Formula & Space group & Method & Remark & Energy relative to the Amm2 order [meV/atom] \\
\hline
PbSnTe$_2$ & P1, No. 1 & N12 & doubtful: it includes the strain energy of another functional's geometry & -0.695 \\